Rh3Bi2S2 in I213 was studied in r2SCAN meta-GGA, where its ρ equals 9.33 g/cm³.
Within r2SCAN meta-GGA, Bi₈Ge₃O₁₈ in P1 is found to have a ρ of 8.27 g/cm³, an E_hull (compound itself excluded from the hull) of 25 meV per atom and a crystal binding energy relative to isolated atoms of 4.27 eV per atom.
Within r2SCAN meta-GGA, Heusler Ni2ZrGa in Fm-3m is found to have a ρ of 8.30 g/cm³, an E_hull (compound itself excluded from the hull) of 66 meV per atom, a crystal binding energy relative to isolated atoms of 5.00 eV per atom and a DOS at the Fermi level of 0.80 per eV per atom.
Within r2SCAN meta-GGA, Sr₃HfRuO₇ (strontium hafnium ruthenium oxide) in I4mm is found to have a ρ of 6.50 g/cm³.
Within DFT (PBEsol), HfTaW₂C (hafnium tantalum tungsten carbide) in P4/mmm is found to have a ρ of 16.26 g/cm³, an E_hull (compound itself excluded from the hull) of 155 meV per atom and a DOS at the Fermi level of 0.36 per eV per atom.
Within r2SCAN meta-GGA, Sr₂BiScO₆ (strontium bismuth scandium oxide) in R-3 is found to have a ρ of 6.30 g/cm³.
a-Ti₁₉.₁Nb₁₂.₂O₆₈.₇ was studied in r²SCAN+rVV10 (remark: a learned potential made the glass), where its mass density equals 4.19 g/cm³.
Within r²SCAN+rVV10, a-Y₂₀.₂Hf₇.₃Zr₇.₃Si₁.₈O₆₃.₃ (remark: a learned potential made the glass) is found to have a mass density of 5.974 g/cm³, an elastic modulus of 117 GPa, a mean cation coordination number of 6.22, an average bond distance of 2.199 angstrom and a formation energy of -3.75 eV per atom.
Ti₃Te₂ (titanium telluride) in I4/mmm was studied in r²SCAN+rVV10, where its ρ equals 6.01 g/cm³, its E_hull (compound itself excluded from the hull) equals 76 meV per atom, its crystal binding energy relative to isolated atoms equals 4.59 eV per atom and its DOS at the Fermi level equals 0.68 per eV per atom.
Within r2SCAN meta-GGA, the Pr-Re compound PrRe₂ in P6₃/mmc is found to have a ρ of 14.5 g/cm³.
In2S3 in I41/amd (no spin) was studied in r²SCAN+rVV10, where its ρ equals 4.57 g/cm³ and its crystal binding energy relative to isolated atoms equals 3.68 eV per atom. As measured, In2S3 (I41/amd) has a density of 4.63 g/cm³ and a cohesive energy of 3.45 eV per atom (heats of formation).
Within r2SCAN meta-GGA, BC₃N in R-3m is found to have a ρ of 2.20 g/cm³, an E_hull (compound itself excluded from the hull) of 4 meV per atom, a crystal binding energy relative to isolated atoms of 7.31 eV per atom and a DOS at the Fermi level of 0.00 per eV per atom.
TiMoCN in P-3m1 was studied in DFT (PBEsol), where its ρ equals 7.028 g/cm³, its mean nearest-neighbor separation equals 2.163 angstrom, its lattice parameter a equals 2.891 angstrom, its cell parameter along the c axis equals 11.09 angstrom and its mean interatomic distance between titanium and its 6 nearest neighbouring atoms equals 2.173 angstrom.
amorphous CuAuLaP alloy (atomic ratio Cu:Au:La:P = 55:20:20:5) was studied in r2SCAN meta-GGA (remark: a learned potential made the glass), where its mass density equals 9.355 g/cm³, its average number of nearest neighbors per atom equals 11.1, its average bond distance equals 2.878 angstrom and its formation energy equals -0.344 eV per atom.
Within r²SCAN+U, FeO (iron oxide) in Immm is found to have a ρ of 5.84 g/cm³. Experiment gives FeO (B1, Fm-3m) a density of 5.745 g/cm³.
Ca8Sn2Te9 in R-3m was studied in r2SCAN meta-GGA, where its ρ equals 4.43 g/cm³, its E_hull (compound itself excluded from the hull) equals 34 meV per atom and its crystal binding energy relative to isolated atoms equals 3.91 eV per atom.
Within r2SCAN meta-GGA, Zr2(CN2)N2 in P63/mmc is found to have a ρ of 4.73 g/cm³, an E_hull (compound itself excluded from the hull) of -74 meV per atom and a crystal binding energy relative to isolated atoms of 6.73 eV per atom.
Within r²SCAN+rVV10, amorphous As23S77 (remark: a learned potential made the glass) is found to have a mass density of 2.61 g/cm³.
amorphous FeCrCoB alloy (atomic ratio Fe:Cr:Co:B = 71:10:5:14) was studied in r2SCAN meta-GGA (remark: a learned potential made the glass), where its mass density equals 7.39 g/cm³.
amorphous Al54La46 oxynitride with 14% N was studied in r²SCAN+rVV10 (remark: a learned potential made the glass), where its mass density equals 4.86 g/cm³.
a-Sn₂₃Ga₈Zn₅.₅O₆₃.₅ was studied in r²SCAN+rVV10 (remark: a learned potential made the glass), where its mass density equals 6.264 g/cm³, its elastic modulus equals 121.824 GPa, its mean cation coordination number equals 5.470, its average bond distance equals 2.030 angstrom and its formation energy equals -1.777 eV per atom.
the V-Zn compound V₃Zn in Pm-3n was studied in DFT (PBEsol), where its ρ equals 6.971 g/cm³, its mean nearest-neighbor separation equals 2.420 angstrom, its lattice parameter a equals 4.702 angstrom and its average of the 12 shortest interatomic distances from the Zn site equals 2.628 angstrom.
Within r2SCAN meta-GGA, Th2TiC2Se2 in I4/mmm is found to have a ρ of 8.67 g/cm³, an E_hull (compound itself excluded from the hull) of 94 meV per atom, a crystal binding energy relative to isolated atoms of 6.55 eV per atom and a DOS at the Fermi level of 0.15 per eV per atom.
Ca2TiTa2N5 in R3m was studied in r2SCAN meta-GGA, where its ρ equals 8.08 g/cm³, its E_hull (compound itself excluded from the hull) equals 56 meV per atom, its crystal binding energy relative to isolated atoms equals 6.36 eV per atom and its DOS at the Fermi level equals 0.26 per eV per atom.